{"formula": "Sb4Te3", "sg": "R-3m, rhombohedral", "case": "dilute Ru dopant", "xc": "r²SCAN+rVV10", "remark": "it replaces Sb", "dissolution energy at saturation [eV]": 1.21, "volume change of the host lattice [Å³ per solute atom]": -21.0}
{"formula": "ordered Ga0.5Al0.5N", "sg": "I-42d, tetragonal", "case": "mobile electrons", "xc": "HSE06+SOC", "thermoelectric power at 600 K and a carrier density of 1e+18 cm⁻³ [uV/K]": -416, "thermoelectric power at 600 K and a carrier density of 1e+19 cm⁻³ [uV/K]": -226, "thermoelectric power at 600 K and a carrier density of 1e+20 cm⁻³ [uV/K]": -96}
{"formula": "B3P2Sb", "sg": "P3m1", "case": "+1.5% biaxial strain in the (0001) plane", "xc": "r2SCAN meta-GGA", "a [Å]": 3.434, "unit cell dimension c [Å]": 8.294, "density [g/cm³]": 4.239, "mean NN distance [Å]": 2.003, "minimum first-shell distance around Sb [Å]": 2.168, "distance from Sb to its farthest first-shell neighbor [Å]": 2.295}
{"formula": "4H-SiC", "sg": "P63mc, hexagonal", "case": "Pd diffusing interstitially, neutral charge state", "xc": "HSE06 hybrid DFT", "migration barrier in the (0 0 1) plane [eV]": 0.82}
{"formula": "Mn3Rh2Te8", "sg": "C2/m, monoclinic", "xc": "r²SCAN+rVV10", "spin contribution to the total magnetic moment with SOC [μB per formula unit]": 11.29}
{"formula": "AgZn2GaSe4", "sg": "I-42m, tetragonal", "case": "Mg(Ga), in the growth regime where the defect forms most readily", "xc": "r²SCAN with HSE06 band edges", "remark": "further charges may be stable", "defect formation energy ΔHD,q (q = 0, EF = EV) [eV]": 1.14, "defect formation energy ΔHD,q (q = -1, EF = EV) [eV]": 1.27}
{"formula": "LaAu4GaAl8", "sg": "I4/mmm, tetragonal", "xc": "r2SCAN meta-GGA", "λ at the reflectance dip [nm]": 610, "reflectivity at the dip [%]": 41}
{"formula": "CaHf4Mo4Sn3B12", "sg": "P-3m1, trigonal", "xc": "DFT (PBEsol)", "incompressibility [GPa]": 125}